Compound  Space group  System  Method  Remark  Result
Co3Ni5  Pmm2  -  r²SCAN  -  magnetic moment 1.14 μB/atom
rhombohedral RhCu  No. 166  -  BEEF-vdW  -  bulk resistivity × MFP, basal plane 4.931 10⁻¹⁶ Ω m²; out-of-plane (c-axis) ρλ product 5.928 10⁻¹⁶ Ω m²
monoclinic Sr2CeNpN4  No. 10  -  r2SCAN shifted to the HSE06 gap  -  long-wavelength index of refraction 2.96; electronic contribution to the dielectric constant 8.77; RI at 589 nm 2.49; long-wavelength Δn 0.362; birefringence at a wavelength of 589 nm 0.673; photon energy at which the direct absorption coefficient reaches 1 μm⁻¹ 0.97 eV
cubic NaBa4B3N6  No. 229  -  PET-OMat-S (machine-learned potential)  -  average lattice thermal conductivity at 300 K 1.805 W m⁻¹ K⁻¹; average lattice thermal conductivity of the isotopically pure crystal at 300 K 1.806 W m⁻¹ K⁻¹
monoclinic TlFeTe2  No. 14  -  r2SCAN+rVV10  -  magnetic moment 0.00 μB/atom
ZrGeO4  I41/a  Sc substituting for Ge, 1 in 8  PBEsol  -  energy of substitution -2.32 eV
orthorhombic Ni2Pt  No. 63  -  r²SCAN  -  cell volume per atom 12.3 Å3/atom
orthorhombic Ca7Ge6  No. 62  -  r²SCAN  -  ρλ product along the least favorable axis 102 ×10⁻¹⁶ Ω m²; spin polarization of the current -22 %
Mg2(SeO3)F2  Pnma  Sc on Mg's site  r2SCAN with HSE06 band edges  further charges may be stable  ZPL (h⁺ capture at q = -1) 4.29 eV; relaxation energy E_rel (hole capture, initial charge -1) 1.32 eV; average phonon energy ⟨ħω⟩ for hole trapping at a defect of charge -1 56 meV; Huang–Rhys factor S (lower bound, hole capture, q = -1) 23.3; classical barrier for nonradiative hole capture in charge state -1 1.68 eV; peak emission energy E_em for hole capture at charge -1 (if radiative) 2.98 eV
tetragonal Ti5Te4(110)/trigonal CaCd2Sb2(10-11) stack  -  -  r2SCAN+rVV10  this method failed a lab check: work of separation  interface separation energy 0.51 J/m2
monoclinic Ni2GaSnAl  No. 8  -  mBEEF  doubtful: it includes the strain energy of another functional's geometry  relative energy E_rel (reference: P2/m ordering) -13.79 meV/atom
Co3S4  Fd-3m  -  r²SCAN  -  theoretical E_g^dir 0.63 eV
orthorhombic La3GeSe2  No. 71  -  r2SCAN+rVV10  -  unscreened intraband plasma energy 3.44 eV; lowest of the three principal unscreened plasma energies 3.29 eV; energy of the lowest-lying plasmon 11.78 eV; absorptance averaged over the solar spectrum in the opaque limit 65 %; visible light transmittance of a 10 nm film 52 %; hyperbolic window width 0.00 eV
monoclinic ordered Sr3Sb0.5P1.5  No. 11  -  r2SCAN+rVV10  without LO-TO splitting  maximum zone-center phonon frequency (no LO-TO splitting) 273 cm^-1
trigonal ScYAl2O6  No. 164  -  LDA  -  electron effective mass m* 0.44 mₑ
tetragonal CoPd8  No. 139  -  r²SCAN  -  reflectivity (450 nm) 67 %; reflectivity (550 nm) 70 %; reflectivity (633 nm) 72 %; reflectivity (650 nm) 72 %
KBaPO4  Pnma  -  r²SCAN  -  one-dimensional rms displacement of K atoms at 298 K 0.130 angstrom; one-dimensional rms displacement of Ba atoms at 298 K 0.090 angstrom; one-dimensional rms displacement of P atoms at 298 K 0.081 angstrom; one-dimensional rms displacement of O atoms at 298 K 0.114 angstrom
tetragonal CaCoIn6  No. 123  -  r²SCAN  -  Co quadrupolar coupling constant C_Q (absolute value) 16.5 MHz; highest ν_NQR(Co) 3.53 MHz
tetragonal TiAg2  No. 129  -  r²SCAN  -  lattice constant a 2.871 angstrom; lattice parameter c 12.54 angstrom; density ρ 8.471 g/cc; mean nearest-neighbour distance 2.844 angstrom; mean interatomic distance between silver and its 12 nearest neighbouring atoms 2.912 angstrom
tetragonal Rb2CsNbO4  No. 121  +4.5% shear strain between [001] and [100]  G0W0+BSE  -  binding energy of the lowest Q = 0 exciton 0.855 eV; n(589 nm) with excitonic effects 1.713
monoclinic Sr2RuCoO6  No. 12  -  PBEsol  -  RI at 589 nm 1.564; RI at 193 nm 1.471; imaginary part of the refractive index at 193 nm 0.628
monoclinic La15Ni8O32  No. 8  -  r²SCAN  the magnetic order is undecided  largest site-resolved magnetic moment 1.48 μ_B; saturation magnetisation μ_0M_s 0.14 T; unsigned degree of spin polarisation at E_F 100 %; FM stabilisation energy against the most favourable competing order -8 meV per magnetic atom
NaAsTe2  R3m  -  AK13  -  electron effective mass m* 0.22 mₑ
orthorhombic In2GaAl2As5  No. 44  -  HISS+SOC  -  theoretical smallest valence-to-conduction band gap at the same k-point 1.628 eV
orthorhombic Sr2Bi2O7  No. 74  +1% biaxial strain in the (010) plane  PBEsol  -  wavenumber of the lowest-lying optical phonon at the Brillouin zone centre (negative if imaginary) 46.13 cm^-1
MgCd4S2Te3  R3m  -  PBEsol+D3(BJ)  -  E_form -0.48 eV per atom
orthorhombic Sr3Zn2Al3  No. 63  -  r²SCAN  -  perceptual lightness L* 77; CIELAB a* (+ red, − green) 1; color parameter b* 0.00; C* (CIELAB color) 1
hexagonal Ti6NiSn2  No. 189  -  r²SCAN  -  magnetic moment 0.00 μB/atom
CuAsTe  C2/m  -  r²SCAN  -  unscreened intraband plasma energy 2.93 eV; lowest of the three principal unscreened plasma energies 1.54 eV; energy of the lowest-lying plasmon 16.49 eV; absorptance averaged over the solar spectrum in the opaque limit 52 %; visible light transmittance of a 10 nm film 33 %; hyperbolic window width 0.32 eV
rhombohedral MgCr4S8  No. 166  -  r2SCAN with spin–orbit coupling  -  magnetic hardness parameter κ 0.72; theoretical maximum energy product 48 kJ/m³; spin-only magnetisation 0.49 T
Cr2FeAl  Pmmm  +1.2% biaxial strain in the (001) plane  PBEsol  doubtful  magnetic moment 0.24 μB/atom
monoclinic TlIn5S6  No. 11  -  r2SCAN and r2SCAN+rVV10  -  electronic contribution to the dielectric constant 7.59; ionic permittivity 12.6; RI 2.75; refractive index anisotropy (Δn) 0.103; sub-gap reflectivity R 0.218; electronic polarizability 49.3 Å³ per formula unit